Calculated properties

trigonal Cs2BiF6 (cesium bismuth fluoride) (#164) was studied in PBEsol, where its volume of the unit cell (9 atoms) equals 182.7 Å³ and its volume per atom equals 20.30 Å³.
Within r2SCAN+rVV10, monoclinic ZrC2N4 (#15) is found to have a volume of the unit cell of 263.5 Å³, a number of atoms in the cell of 28 and a volume per atom of 9.410 Å³.
monoclinic HgPtF6 (mercury platinum fluoride) (#12) was studied in r2SCAN, where its volume of the unit cell equals 230.4 Å³, its number of atoms in the cell equals 16 and its volume per atom equals 14.40 Å³.
trigonal VSiC2 (#156) was studied in r2SCAN, where its volume of the unit cell (8 atoms) equals 86.83 Å³ and its volume per atom equals 10.85 Å³.
Within PBEsol, tetragonal RuIn3 intermetallic (#136) is found to have a volume of the unit cell (Z = 4) of 353.2 Å³.
Within r2SCAN+rVV10, Ga4Al2O9 (P-3c1) is found to have a volume of the unit cell (30 atoms) of 276.0 Å³.
triclinic Ag2InGaBr4I4 (#1) was studied in PBEsol, where its volume of the unit cell equals 440.7 Å³, its number of formula units Z equals 1 and its volume per atom equals 36.72 Å³.
hexagonal VNi3 intermetallic (#194) was studied in PBEsol, where its volume of the unit cell (8 atoms) equals 86.19 Å³.
Within r2SCAN, orthorhombic KBaAsO4 (#62) is found to have a volume of the unit cell (28 atoms) of 472.6 Å³ and a volume per atom of 16.88 Å³.
cubic UCo3C (uranium cobalt carbide) (#221) was studied in r2SCAN, where its volume of the unit cell equals 62.25 Å³ and its number of formula units Z equals 1.
Within r2SCAN, orthorhombic NaZrO(BO3) (#62) is found to have a volume of the unit cell (28 atoms) of 348.9 Å³ and a volume per atom of 12.46 Å³.
tetragonal Pt2Au intermetallic (#139) was studied in PBEsol, where its volume of the unit cell equals 93.92 Å³ and its number of formula units Z equals 2.
Within HSE06+D3, cubic Ne (#229) (remark: doubtful: two programs disagree under rVV10) is found to have a volume of the unit cell of 36.25 Å³ and a number of atoms in the cell of 2.
AlIr2O6 (P321) was studied in r2SCAN, where its volume of the unit cell equals 266.2 Å³, its number of atoms in the cell equals 27 and its volume per atom equals 9.860 Å³.
triclinic BiAs3O6 (#2) was studied in HSE06, where its volume of the unit cell equals 370.2 Å³ and its number of formula units Z equals 2.
Within r2SCAN+D3(BJ), Sc3SbTe6 (R3m) is found to have a volume of the unit cell (hexagonal axes, Z = 3) of 918.8 Å³.
tetragonal Sr2HfTiO6 (strontium hafnium titanium oxide) (#123) was studied in AM05, where its volume of the unit cell (10 atoms) equals 128.9 Å³.
Within PBEsol, monoclinic K3AgAu2Cl6 (potassium silver gold chloride) (#12) is found to have a volume of the unit cell of 896.1 Å³ and a number of formula units Z of 2.
Within r2SCAN, monoclinic BaNb2N4 (barium niobium nitride) (#9) is found to have a volume of the unit cell of 541.5 Å³ and a number of formula units Z of 4.
trigonal Ge7C (#156) was studied in PBEsol, where its volume of the unit cell equals 161.1 Å³, its number of formula units Z equals 1 and its volume per atom equals 20.14 Å³.
orthorhombic Zr2I5F (#38) was studied in LDA, where its volume of the unit cell (16 atoms) equals 552.1 Å³.
hexagonal FeCo intermetallic (#187) was studied in SevenNet-l3i5 (machine-learned potential), where its volume of the unit cell (2 atoms) equals 22.07 Å³.
tetragonal Sr2Au3Zn4Al intermetallic (#115) was studied in r2SCAN, where its volume of the unit cell equals 209.0 Å³ and its number of formula units Z equals 1.
Within r2SCAN, tetragonal NaLiHg2Sb2 (sodium lithium mercury antimonide) (#115) is found to have a volume of the unit cell of 158.8 Å³ and a number of formula units Z of 1.